Computed values

MnSi15N32 (R-3), element: Mn / a learned potential, harmonic, at constant volume, without any electrons' part, on a structure that the potential relaxed and DFT didn't / harmonic heat capacity at 298 K by a learned potential: 557 J/(mol K)
monoclinic Al$_{3}$Cu$_{6}$La$_{2}$Pd (P2/m) / r²SCAN / energy above hull: 11 meV/atom / cohesive energy: 4.26 eV/atom / states at Fermi level: 0.47 per eV per atom / unenhanced Sommerfeld coefficient: 13.2 mJ/(mol K²) / density: 7.00 g/cm³
orthorhombic Co$_{4}$Ga$_{3}$Sc$_{2}$ (Cmce) / r²SCAN / energy above hull: 80 meV/atom / cohesive energy: 4.27 eV/atom / states at Fermi level: 0.48 per eV per atom / unenhanced Sommerfeld coefficient: 10.17 mJ/(mol K²) / density: 6.85 g/cm³
V3AsN (Cmcm), (110) surface, 5.9 Å film / PBEsol+DMFT / electronic heat capacity coefficient γ: 17.555 mJ/(mol K²)
cubic Cu$_{4}$HoIn (F$\bar{4}$3m) / r²SCAN / energy above hull: 0.0 meV/atom / states at Fermi level: 0.05 per eV per atom / unenhanced Sommerfeld coefficient: 0.72 mJ/(mol K²) / density: 9.72 g/cm³
CaLa4Ru2 (P21/m) / r²SCAN / energy above hull: 78 meV/atom / cohesive energy: 4.54 eV/atom / states at Fermi level: 0.64 per eV per atom / unenhanced Sommerfeld coefficient: 10.64 mJ/(mol K²) / density: 5.95 g/cm³
monoclinic AgCu$_{3}$ (C2/m) / r²SCAN / energy above hull: 77 meV/atom / cohesive energy: 3.56 eV/atom / states at Fermi level: 0.29 per eV per atom / unenhanced Sommerfeld coefficient: 2.76 mJ/(mol K²) / density: 9.56 g/cm³
monoclinic AmBa$_{2}$MoO$_{6}$ (C2/m) / r2SCAN+U / states at Fermi level: 0.03 per eV per atom / unenhanced Sommerfeld coefficient: 0.8 mJ/(mol K²) / density: 7.67 g/cm³ / formation energy with spin-orbit coupling: -2.920 eV/atom
orthorhombic C$_{2}$CoLa (Amm2) / r²SCAN / energy above hull: 21 meV/atom / cohesive energy: 6.26 eV/atom / states at Fermi level: 0.30 per eV per atom / unenhanced Sommerfeld coefficient: 2.88 mJ/(mol K²) / density: 6.77 g/cm³
hexagonal MoN (P6$_{3}$/mmc), -0.5% uniaxial strain parallel to [0001] / PBEsol+DMFT / electronic heat capacity coefficient γ: 1.864 mJ/(mol K²)
monoclinic AuBi$_{8}$Pt$_{2}$ (C2/m) / r2SCAN+rVV10 / energy above hull: 125 meV/atom / cohesive energy: 3.34 eV/atom / states at Fermi level: 0.46 per eV per atom / unenhanced Sommerfeld coefficient: 11.9 mJ/(mol K²) / density: 12.33 g/cm³ / formation energy with spin-orbit coupling: 0.018 eV/atom
cubic PPdRu (F$\bar{4}$3m) / PBEsol / lowest optical phonon at the zone centre (negative if imaginary): 243.0 cm⁻¹ / mean linear thermal expansion coefficient at 300 K: 7.529 10⁻⁶/K / mean Grüneisen parameter at 300 K: 2.010 / heat capacity at constant pressure at 300 K: 68.76 J/(mol K) / entropy at 298.15 K: 79.86 J/(mol K)
tetragonal HfMnSb (P4/nmm) / PBEsol+DMFT / electronic heat capacity coefficient γ: 5.637 mJ/(mol K²)
tetragonal GeSbV (P4/nmm) / r²SCAN / energy above hull: 60 meV/atom / cohesive energy: 3.86 eV/atom / states at Fermi level: 0.26 per eV per atom / unenhanced Sommerfeld coefficient: 1.83 mJ/(mol K²) / density: 7.86 g/cm³ / formation energy with spin-orbit coupling: -0.163 eV/atom
orthorhombic LiRh$_{3}$Sn$_{5}$ (Pbcm) / r²SCAN / energy above hull: 0.0 meV/atom / cohesive energy: 4.27 eV/atom / states at Fermi level: 0.28 per eV per atom / unenhanced Sommerfeld coefficient: 5.94 mJ/(mol K²) / density: 8.83 g/cm³ / formation energy with spin-orbit coupling: -0.466 eV/atom
MoAs2 (C2/m) / PBEsol / lowest optical phonon at the zone centre (negative if imaginary): 138.4 cm⁻¹ / mean linear thermal expansion coefficient at 300 K: 7.838 10⁻⁶/K / mean Grüneisen parameter at 300 K: 1.558 / heat capacity at constant pressure at 300 K: 70.89 J/(mol K) / entropy at 298.15 K: 87.60 J/(mol K)
monoclinic P$_{3}$Sc$_{8}$Se$_{4}$ (C2/m) / r²SCAN / energy above hull: 64 meV/atom / cohesive energy: 5.17 eV/atom / states at Fermi level: 0.45 per eV per atom / unenhanced Sommerfeld coefficient: 16.1 mJ/(mol K²) / density: 4.18 g/cm³
tetragonal AlSb$_{2}$Sc$_{5}$ (I4/mcm) / r²SCAN / energy above hull: 0.0 meV/atom / cohesive energy: 4.40 eV/atom / states at Fermi level: 0.67 per eV per atom / unenhanced Sommerfeld coefficient: 12.56 mJ/(mol K²) / density: 4.62 g/cm³ / formation energy with spin-orbit coupling: -0.796 eV/atom
orthorhombic Cu$_{4}$Ge$_{4}$Mg$_{3}$ (Immm) / r²SCAN / energy above hull: 58 meV/atom / cohesive energy: 3.40 eV/atom / states at Fermi level: 0.28 per eV per atom / unenhanced Sommerfeld coefficient: 7.4 mJ/(mol K²) / density: 5.84 g/cm³
orthorhombic Al$_{10}$Cr$_{2}$Mg (Cmcm) / r²SCAN / energy above hull: 78 meV/atom / cohesive energy: 3.49 eV/atom / states at Fermi level: 0.38 per eV per atom / unenhanced Sommerfeld coefficient: 11.7 mJ/(mol K²) / density: 3.12 g/cm³
monoclinic Fe$_{2}$Hf$_{6}$N (P2$_{1}$/c) / r²SCAN / energy above hull: 118 meV/atom / cohesive energy: 6.25 eV/atom / states at Fermi level: 0.65 per eV per atom / unenhanced Sommerfeld coefficient: 13.68 mJ/(mol K²) / density: 12.63 g/cm³ / formation energy with spin-orbit coupling: -0.447 eV/atom
Gd3Ni2Pb (Pnma) / PET-OMat, harmonic, on a structure that the potential relaxed and DFT didn't / ratio of the lowest phonon gap's upper edge to its lower (1 if there is no gap) by a learned potential: 1.04 / zero-point energy by a learned potential: 17.9 meV per atom / vibrational entropy at 298 K by a learned potential: 277.8 J/(mol K)
orthorhombic BrLuS (Pmmn) / r2SCAN+rVV10 / isochoric heat capacity (50 K): 28.2 J/(mol K) / isochoric heat capacity (100 K): 49.8 J/(mol K) / isochoric heat capacity (200 K): 66.0 J/(mol K) / isochoric heat capacity (298 K): 70.5 J/(mol K) / isochoric heat capacity (600 K): 73.8 J/(mol K) / isochoric heat capacity (1000 K): 74.4 J/(mol K)
hexagonal CGaMoV (P6$_{3}$mc) / r²SCAN / energy above hull: 32 meV/atom / cohesive energy: 5.56 eV/atom / states at Fermi level: 0.43 per eV per atom / unenhanced Sommerfeld coefficient: 4.08 mJ/(mol K²) / density: 7.59 g/cm³